{"compound": "Zn2BeO3", "space_group": "Cmc21", "system": "temperature: 300", "method": "r²SCAN+rVV10", "lattice thermal conductivity along the most conductive direction at room temperature (BTE, r2SCAN) [W m-1 K-1]": 22.21, "r2SCAN-BTE orientationally averaged lattice thermal conductivity at room temperature in the isotopically pure limit [W m-1 K-1]": 21.94, "four-phonon scattering fraction for heat-carrying modes at room temperature from the Boltzmann transport equation with r2SCAN [%]": 5.4, "Λ50 at room temperature (phonon BTE, r2SCAN) [nm]": 152.9, "BTE-calculated LTC along the a axis at room temperature using r2SCAN [W m-1 K-1]": 18.49, "BTE-calculated b-direction phonon thermal conductivity κph at room temperature in r2SCAN [W m-1 K-1]": 21.08}
{"compound": "ordered MgTe0.5Se0.5", "space_group": "No. 8", "system": "Li dopant on a Mg site, Wyckoff position 2a (0.75, 0, 0.21)", "method": "r²SCAN+rVV10 with HSE06 band edges", "remark": "further charges may be stable", "PL band width W(300 K) for electron capture by the 0 state [eV]": 0.46}
{"compound": "LaCrAl4", "space_group": "No. 51", "method": "r2SCAN", "Js [T]": 0.28, "spin polarisation at the Fermi level [%]": -61}
{"compound": "Mn3FeIr12", "space_group": "No. 123", "method": "r2SCAN", "remark": "metallic, and in good metals electrons carry most of the heat", "bulk/shear modulus ratio": 1.78, "longitudinal speed of sound [km/s]": 5.19, "transverse sound velocity [km/s]": 2.94, "Debye sound velocity vD [km/s]": 3.27, "θD [K]": 405, "lower limit of lattice thermal conductivity [W m-1 K-1]": 1.1}